r²SCAN with HSE06 band edges gives a Cr dopant on a Li site in Li8PbO6 in R-3 (Wyck. 18f, x/a = 0.02, y/b = 0.37, z/c = 0.88) (remark: further charges may be stable) a transition level ε(+/0) measured from the VBM of 3.04 eV, a transition level ε(+/0) measured down from the CBM of 1.05 eV, a transition level ε(0/-) measured from the VBM of 3.24 eV, a transition level ε(0/-) measured down from the CBM of 0.84 eV, a transition level ε(-/3-) measured from the VBM of 3.93 eV and a transition level ε(-/3-) measured down from the CBM of 0.15 eV.

r²SCAN with HSE06 band edges gives the Se self-interstitial in defect chalcopyrite HgAl2Se4 a transition level ε(2+/+) measured from the VBM of 1.03 eV, a transition level ε(2+/+) measured down from the CBM of 1.38 eV, a transition level ε(+/0) measured from the VBM of 1.13 eV and a transition level ε(+/0) measured down from the CBM of 1.28 eV.

HSE predicts that the O self-interstitial in Ruddlesden-Popper Sr2HfO4 in I4/mmm (remark: further charges may be stable; The perfect crystal gains by a distortion that a defect or a carrier set off in another calculation, so it is probably unstable at 0 K, and these numbers are for the undistorted form) has a transition level ε(0/2-) measured from the VBM of 2.42 eV and a transition level ε(0/2-) measured down from the CBM of 2.85 eV.

HSE gives a Sb dopant on a Te site in PbTeO3 in P4_1 a transition level ε(3+/+) measured from the VBM of 0.56 eV, a transition level ε(3+/+) measured down from the CBM of 3.26 eV, a transition level ε(+/-) measured from the VBM of 1.59 eV and a transition level ε(+/-) measured down from the CBM of 2.23 eV.

HSE predicts that a N dopant on an O site in KNa2O(OH) in I4mm (crystallographic site 2a located at 0, 0, 0.36) has a transition level ε(0/-) measured from the VBM of 1.77 eV and a transition level ε(0/-) measured down from the CBM of 2.07 eV.

HSE predicts that Al vacancy in InAl3Sb4 in P-43m has a transition level ε(3+/+) measured from the VBM of 0.12 eV, a transition level ε(3+/+) measured down from the CBM of 1.39 eV, a transition level ε(+/-) measured from the VBM of 0.44 eV, a transition level ε(+/-) measured down from the CBM of 1.06 eV, a transition level ε(-/2-) measured from the VBM of 0.73 eV and a transition level ε(-/2-) measured down from the CBM of 0.77 eV.

HSE gives a Ge vacancy defect in K4GeSe4 in P-43n (multiplicity 6, Wyckoff letter c, fractional position 0.25, 0.5, 0) a transition level ε(2+/+) measured from the VBM of 0.71 eV, a transition level ε(2+/+) measured down from the CBM of 2.52 eV, a transition level ε(+/0) measured from the VBM of 1.40 eV, a transition level ε(+/0) measured down from the CBM of 1.84 eV, a transition level ε(0/2-) measured from the VBM of 2.19 eV and a transition level ε(0/2-) measured down from the CBM of 1.04 eV.

r²SCAN+rVV10 with HSE06 band edges predicts that a Sc dopant on a Zr site in 1T-ZrS2 has a transition level ε(0/-) measured from the VBM of 0.02 eV and a transition level ε(0/-) measured down from the CBM of 1.65 eV.